Simulation summary

* Sb2OTe2 [C2/m]: HSE06 + SOC undoped Seebeck coefficient (third, 300 K) 350 μV/K, undoped Seebeck coefficient (third, 600 K) 208 μV/K, undoped Seebeck coefficient (third, 900 K) 170 μV/K
* SrCuSeF [P4/nmm, no. 129]: r2SCAN + SOC undoped Seebeck coefficient (900 K) -599 μV/K
* SrCaZnSbAs [Cmc2_1, no. 36]: HSE06 + SOC undoped Seebeck coefficient (600 K) -46 μV/K, undoped Seebeck coefficient (900 K) -52 μV/K
* SrAg2SnSe4 [I222, no. 23]: r2SCAN + SOC (remark: The undoped crystal's own electrons and holes change the coefficient by 10 μV/K or more up to 10¹⁸ per cm³ at 300 K, up to 10¹⁹ at 600 K and up to 10¹⁹ at 900 K, and the second set's often at heavier doping and lower temperature too. Those values hang on the gap, and on giving electrons and holes the same relaxation time. r2SCAN usually makes a gap too narrow. HSE06 gives these bands a gap of 0.62 eV) undoped Seebeck coefficient (a, 300 K) -108 μV/K, undoped Seebeck coefficient (a, 600 K) -70 μV/K, undoped Seebeck coefficient (a, 900 K) -39 μV/K, undoped Seebeck coefficient (b, 300 K) 78 μV/K, undoped Seebeck coefficient (b, 600 K) 78 μV/K, undoped Seebeck coefficient (b, 900 K) 101 μV/K
* Ag3SiP7 [P2_1/m, no. 11]: r2SCAN + SOC (remark: The undoped crystal's own electrons and holes change the coefficient by 10 μV/K or more up to 10¹⁸ per cm³ at 600 K and up to 10¹⁹ at 900 K, and the second set's often at heavier doping and lower temperature too. Those values hang on the gap, and on giving electrons and holes the same relaxation time. r2SCAN usually makes a gap too narrow. HSE06 gives these bands a gap of 0.96 eV) undoped Seebeck coefficient (300 K) -220 μV/K, undoped Seebeck coefficient (600 K) -110 μV/K, undoped Seebeck coefficient (900 K) -65 μV/K
* LiSbS2 [C2/c, no. 15]: r2SCAN + SOC (remark: The undoped crystal's own electrons and holes change the coefficient by 10 μV/K or more up to 10¹⁸ per cm³ at 600 K and up to 10¹⁹ at 900 K, and the second set's often at heavier doping and lower temperature too. Those values hang on the gap, and on giving electrons and holes the same relaxation time. r2SCAN usually makes a gap too narrow. HSE06 gives these bands a gap of 0.92 eV) undoped Seebeck coefficient (third, 300 K) 806 μV/K, undoped Seebeck coefficient (third, 600 K) 465 μV/K, undoped Seebeck coefficient (third, 900 K) 343 μV/K
* CoPdP [P4/nmm, no. 129]: r2SCAN + SOC (remark: The undoped crystal's own electrons and holes change the coefficient by 10 μV/K or more up to 10²¹ per cm³ at 300 K, up to 10²¹ at 600 K and up to 10²¹ at 900 K, and the second set's often at heavier doping and lower temperature too. Those values, of which some even have their sign reversed, hang on the overlap, and on giving electrons and holes the same relaxation time. r2SCAN can close a real gap. HSE06 gives these bands no gap) undoped Seebeck coefficient (a, 300 K) -41 μV/K, undoped Seebeck coefficient (a, 600 K) -55 μV/K, undoped Seebeck coefficient (a, 900 K) -51 μV/K, undoped Seebeck coefficient (c, 300 K) -9 μV/K, undoped Seebeck coefficient (c, 600 K) -4 μV/K, undoped Seebeck coefficient (c, 900 K) 7 μV/K
* BaYCuSeS2 [Cmcm, no. 63]: HSE06 + SOC undoped Seebeck coefficient (900 K) -347 μV/K
* orthorhombic BaNi2P4: HSE06 + SOC undoped Seebeck coefficient (a, 300 K) 3 μV/K, undoped Seebeck coefficient (a, 600 K) 5 μV/K, undoped Seebeck coefficient (a, 900 K) 8 μV/K, undoped Seebeck coefficient (b, 300 K) 7 μV/K, undoped Seebeck coefficient (b, 600 K) 14 μV/K, undoped Seebeck coefficient (b, 900 K) 19 μV/K
* As2Se3 (arsenic triselenide) [R-3m, no. 166]: r2SCAN + SOC (remark: The undoped crystal's own electrons and holes change the coefficient by 10 μV/K or more up to 10¹⁸ per cm³ at 600 K and up to 10¹⁹ at 900 K, and the second set's often at heavier doping and lower temperature too. Those values, of which some even have their sign reversed, hang on the gap, and on giving electrons and holes the same relaxation time. r2SCAN usually makes a gap too narrow. HSE06 gives these bands a gap of 0.74 eV) undoped Seebeck coefficient (a, 300 K) -398 μV/K, undoped Seebeck coefficient (a, 600 K) -196 μV/K, undoped Seebeck coefficient (a, 900 K) -130 μV/K, undoped Seebeck coefficient (c, 300 K) 505 μV/K, undoped Seebeck coefficient (c, 600 K) 258 μV/K, undoped Seebeck coefficient (c, 900 K) 147 μV/K
* beta-potassium ditelluride [P6_3/mmc, no. 194]: HSE06 + SOC undoped Seebeck coefficient (600 K) -326 μV/K
* ZrSe2S [P2_1/m, no. 11]: HSE06 + SOC undoped Seebeck coefficient (600 K) -803 μV/K, undoped Seebeck coefficient (900 K) -568 μV/K